| crystal | symmetry | case | theory | remark | result |
|---|---|---|---|---|---|
| P2S7 | P21/c | at 300 K | r²SCAN+rVV10 | - | median phonon mean free path for heat conduction 6.5 nm; v_median of heat-carrying phonons 1.6 km/s; thermal-conductivity-weighted median phonon lifetime 3.8 ps |
| monoclinic Ni₆AuZn₅ | P2/m | neutral Zn monovacancy (next to 8 Ni and 4 Zn), 24-atom simulation cell, with respect to the elemental phases | HSE06 | doubtful: it includes the strain energy of another functional's geometry | formation energy E_f 2.35 eV |
| tetragonal Ti₂Ir₃Al | P4/mmm | - | PBEsol | - | K_0 248 GPa |
| trigonal Bi₈Se₇ | P3̄m1 | - | r²SCAN+rVV10 | - | G 19 GPa; elastic modulus (E) 48 GPa |
| orthorhombic NbNiPd | Cmcm | - | r²SCAN | - | G 76.3 GPa; elastic modulus (E) 204 GPa; Poisson ratio 0.34; theoretical density 10.1 g cm⁻³; bulk modulus B 213 GPa; universal elastic anisotropy index 0.24 |
| Fe2P-type Pt₂Ge | - | - | HSE06 + spin-orbit coupling | - | undoped conductivity σ divided by scattering time τ at 300 K 380 ×10¹⁸ per Ω m s; undoped conductivity σ divided by scattering time τ at 600 K 370 ×10¹⁸ per Ω m s; undoped conductivity σ divided by scattering time τ at 900 K 370 ×10¹⁸ per Ω m s |
| InSbSe | Cm | - | r²SCAN+rVV10 | - | F_vib including zero-point energy at 50 K 21 meV/atom; F_vib including zero-point energy at 100 K 14 meV/atom; F_vib including zero-point energy at 200 K -15 meV/atom; F_vib including zero-point energy at 298 K -54 meV/atom; F_vib including zero-point energy at 600 K -220 meV/atom; F_vib including zero-point energy at 1000 K -499 meV/atom |
| trigonal NaCaLaBr₆ | P3 | - | PBEsol | without LO-TO splitting | highest-frequency Γ mode without LO–TO splitting 147 cm-1 |
| triclinic C₆H₅N₂Cl | P1̄ | - | r²SCAN+rVV10 | - | K_0 14 GPa |
| monoclinic CoGeNS₂ | Pc | - | r²SCAN+rVV10 | - | theoretical density 4.16 g cm⁻³; energy relative to competing phases 125 meV/atom; cohesive energy 4.29 eV atom⁻¹; Fermi-level density of states 0.11 per eV per atom |
| Mg3AgIn2 | P4/mmm | - | r²SCAN | - | atomic volume 21.2 Å³ per atom |
| Sn | - | (110) film, about 8 Å thick, with Si for the outermost Sn | r²SCAN | doubtful | electronic density of states near the Fermi level (within about 0.2 eV) 0.451 states/eV per atom |
| orthorhombic NbSi(112) | Cmcm | - | r²SCAN | - | γ_surf 1.78 J m-2 |
| PtS2 | P63mc | on the lattice of PbS2 | r²SCAN+rVV10 | - | directionally averaged hole effective mass (harmonic mean) 1.008 m0; elastic stiffness coefficient c11 114.4 GPa; elastic stiffness coefficient c12 3.18 GPa; elastic stiffness coefficient c13 -7.26 GPa; elastic stiffness coefficient c33 -4.42 GPa |
| triclinic C₂₀H₂₂CuO₄ | P1̄ | - | r²SCAN+rVV10 | - | energy above the convex hull 183 meV/atom; cohesive energy 4.89 eV atom⁻¹; theoretical density 1.57 g cm⁻³ |
| tetragonal AgCuHgGeSe₄ | I4̄ | - | r²SCAN+rVV10 | - | number of 4d electrons per silver atom in filled states 9.8; occupied Ag 4d band center relative to the Fermi level -3.71 eV; number of 3d electrons per copper atom in filled states 9.7; occupied Cu 3d band center relative to the Fermi level -1.94 eV; number of 5d electrons per mercury atom in filled states 10; occupied Hg 5d band center relative to the Fermi level -7.14 eV |
| tetragonal BaMg₆Ga₂ | P4/mmm | - | r²SCAN | - | DOS at the Fermi level 0.37 per eV per atom |
| rhombohedral ScPd₄Ga₃ | R3̄m | - | r²SCAN | - | imaginary dielectric function ε_2 (interband only) at 3 eV 11; imaginary dielectric function ε_2 (interband only) at 5 eV 7.2 |
| Y2RhAg | P4/mmm | - | r²SCAN+rVV10 | - | G 30 GPa; elastic modulus (E) 81 GPa |
| monoclinic LiHgPd₂F₈ | C2/m | - | r²SCAN shifted to the HSE06 gap | - | electronic part of the relative permittivity (ε_el) 10.1; n at 589 nm 1.56; birefringence Δn at long wavelengths 2.912; birefringence at 589 nm 0.781; energy at which direct absorption first reaches 1 per micrometre 0.48 eV |
| Ni3Sn-type LaAl3 | P63/mmc | - | r²SCAN | - | unscreened free-carrier plasma energy ħω_p 3.58 eV; minimum Drude plasma frequency over polarization directions 2.70 eV; position of the lowest plasmon resonance 13.32 eV; plasmonic quality factor −ε_1/ε_2 at 633 nm 0.12; solar-weighted absorptance of an optically thick sample 38 %; visible light transmission (VLT) through a 10 nm film 16 % |
| Ca5Cu2In | I4/mcm | - | r²SCAN | - | resistivity–mean free path product along the worst axis 33.5 ×10⁻¹⁶ Ω m² |
| tetragonal MgMnPt₂ | I4/mmm | - | r²SCAN + spin-orbit coupling | - | MAE/V 2.12 MJ/m³; magnetic anisotropy ΔE 0.80 meV per magnetic atom |
| rhombohedral Zn₄RuO₆ | R3̄c | - | optB88-vdW | - | calculated band gap E_g 0.00 eV |
| rhombohedral Zr₂CBi | R3̄m | - | r²SCAN | - | Fermi-level DOS projected onto Zr 4d orbitals (per eV per Zr atom) 0.64; Fermi-level DOS projected onto C 2p orbitals (per eV per C atom) 0.055; Fermi-level DOS projected onto Bi 6s orbitals (per eV per Bi atom) 0.016; Fermi-level DOS projected onto Bi 6p orbitals (per eV per Bi atom) 0.52 |
| monoclinic LiCrW₂O₈ | C2/c | - | r²SCAN + spin-orbit coupling | - | orbital magnetic moment of chromium with spins along the b axis -0.039 μ_B |
| D022 VAl₃ | - | - | MS-PBEl | - | electronic density of states near the Fermi level (within about 0.4 eV) 0.265 states/eV per atom |
| Ti3Al0.5In0.5C | Pm-3m | random alloy | r²SCAN | - | atomic volume 14.8 Å³ per atom |
| orthorhombic Nb₁₀Si₃B₃ | Fmm2 | - | r²SCAN | - | Fermi-level DOS projected onto Nb 4d orbitals (per eV per Nb atom) 0.33; Fermi-level DOS projected onto Si 3p orbitals (per eV per Si atom) 0.042; Fermi-level DOS projected onto B 2p orbitals (per eV per B atom) 0.065 |
| tetragonal Sr₂FeSbO₆ | I4/m | - | r²SCAN+U shifted to the HSE06 gap | - | energy at which direct absorption first reaches 1 per micrometre 3.98 eV; calculated offset of the absorption onset above the band gap 0.51 eV; energy at which direct absorption first reaches 10 per micrometre 4.14 eV; optical absorption coefficient for vertical transitions at a wavelength of 589 nm 0.00 per μm; ideal solar cell efficiency for a 0.5 μm thick absorber with direct absorption only 0.1 % |
| triclinic C₁₅H₁₃NO₂ | P1̄ | - | r²SCAN+rVV10 | - | energy above the convex hull 277 meV/atom; cohesive energy 5.09 eV atom⁻¹; theoretical density 1.43 g cm⁻³ |
| monoclinic Hf₂RuAu₆ | C2/m | - | r²SCAN | - | plasma energy 3.84 eV; rms electron group velocity at E_F 5.17 ×10⁵ m/s; ρ_0 × λ 19.5 ×10⁻¹⁶ Ω m²; ω_p,min 3.39 eV; ħω_p (max) 4.10 eV; ρ_0λ along the best axis 16.6 ×10⁻¹⁶ Ω m² |